Q: What does r²SCAN give for tetragonal Sc2TaFe [#99]?
A: The Curie temperature is 590 K, the mean field temperature is 735 K, the Curie Weiss temperature is 735 K and the magnon bandwidth is 393 meV.

Q: What does r2SCAN+U give for orthorhombic Mn2O3F [#63]?
A: The Curie temperature is 128 K, the mean field temperature is 170 K, the Curie Weiss temperature is 169 K, the magnon bandwidth is 38 meV, the spin wave stiffness is 48 meV Å² and the exchange stiffness is 2.3 pJ/m.

Task: estimate the r2SCAN+U result for InV2O6 [C2].
Answer: Curie temperature 19 K, mean field temperature 24 K, Curie Weiss temperature 24 K, magnon bandwidth 17 meV, spin wave stiffness 59 meV Å² and exchange stiffness 0.24 pJ/m

Task: estimate the r2SCAN+U+rVV10 result for orthorhombic K2VCl6 [#71].
Answer: Curie temperature 1.9 K, mean field temperature 2.6 K, Curie Weiss temperature 2.6 K, magnon bandwidth 3.4 meV, spin wave stiffness 8.3 meV Å² and exchange stiffness 0.02 pJ/m

Q: What does r2SCAN+U give for monoclinic Ca2ZrVO6 [#14]?
A: The Curie temperature is 19 K, the mean field temperature is 27 K, the Curie Weiss temperature is 27 K, the magnon bandwidth is 32 meV, the spin wave stiffness is 52 meV Å² and the exchange stiffness is 0.18 pJ/m.

Task: estimate the r²SCAN result for V4CrCo [P4/mmm].
Answer: Curie temperature 392 K, mean field temperature 678 K, Curie Weiss temperature -512 K and magnon bandwidth 790 meV

Q: What does r²SCAN give for tetragonal Ti5Fe4Ga [#123]?
A: The Curie temperature is 985 K, the mean field temperature is 1300 K and the Curie Weiss temperature is 1250 K.

Q: What does r²SCAN give for rhombohedral Hf2V3Cr [#166]?
A: The Curie temperature is 579 K, the mean field temperature is 999 K, the Curie Weiss temperature is -1330 K and the magnon bandwidth is 510 meV.

Task: estimate the r2SCAN+U result for monoclinic Li2MnCl6 [#14].
Answer: Curie temperature 19 K, mean field temperature 24 K, Curie Weiss temperature 24 K, magnon bandwidth 5.8 meV, spin wave stiffness 30 meV Å² and exchange stiffness 0.18 pJ/m

Task: estimate the r²SCAN result for monoclinic LiTlOs2O8 [#12].
Answer: Curie temperature 9.3 K, mean field temperature 12 K, Curie Weiss temperature 12 K and magnon bandwidth 13 meV

Task: estimate the r²SCAN result for trigonal CaMnSbO6 [#163].
Answer: Curie temperature 304 K, mean field temperature 387 K, Curie Weiss temperature 387 K and magnon bandwidth 136 meV

Task: estimate the r2SCAN+U+rVV10 result for trigonal KCrVCl6 [#163].
Answer: Curie temperature 37 K, mean field temperature 98 K, Curie Weiss temperature 98 K, magnon bandwidth 33 meV, spin wave stiffness 12 meV Å² and exchange stiffness 0.13 pJ/m